Calculated properties

W16Mo15Os (Immm, no. 71) | DFT (r2SCAN) | conventional cell volume (64 atoms) 1007 Å³ | volume per atom 15.73 Å³
Hf2Ni3CuAl2 (P3m1) | DFT-PBEsol | unit cell volume 113.9 Å³ | number of atoms in the cell 8
strontium copper tetrasilicate (P4/ncc, no. 130) | DFT (r2SCAN) | cell volume V (Z = 4) 853.1 Å³
YScAl2N4 (R3m, no. 160) | SevenNet-l3i5 (machine-learned potential) | unit cell volume (hexagonal axes, 48 atoms) 514.5 Å³
In2SnS (I-42d, no. 122) | HSE06+D3 | unit cell volume (16 atoms) 474.1 Å³
La3SbS3 (Cc, no. 9) | DFT (r2SCAN) | volume of the conventional unit cell (Z = 4) 741.2 Å³
TaNiB (Pnma, no. 62) | DFT-PBE | unit cell volume (12 atoms) 132.6 Å³ | volume per atom 11.05 Å³
EuBN (Cmcm, no. 63) | DFT (r2SCAN) | volume of the conventional unit cell 158.6 Å³ | number of formula units Z 4 | volume per atom 13.22 Å³
K2HgO2 (I4/mmm, no. 139) | r2SCAN+rVV10 | cell volume 206.6 Å³ | number of formula units Z 2
AgAu5In2 (I4/mmm, no. 139) | DFT-PBEsol | volume of the unit cell 286.5 Å³ | number of atoms in the cell 16
Pt2InAl (P6_3/mmc, no. 194) | DFT (r2SCAN) | volume of the unit cell (8 atoms) 137.3 Å³
MnPd2Al (P4/mmm, no. 123) | DFT-PBEsol (remark: not the ground state) | unit cell volume (4 atoms) 56.44 Å³
CsRbAuP (Ama2, no. 40) | DFT-PBEsol | unit cell volume 510.4 Å³ | number of formula units Z 4
D022 NbAl3 (I4/mmm) | r2SCAN+rVV10 | cell volume 125.5 Å³ | number of atoms in the cell 8
Ti4InGeN2 (P-6m2, no. 187) | PET-OMat-S (machine-learned potential) | cell volume V (Z = 1) 110.0 Å³ | volume per atom 13.75 Å³
iridium (R-3m, no. 166) | GFN1-xTB (tight binding) | conventional cell volume (hexagonal axes) 138.4 Å³ | number of atoms in the cell 9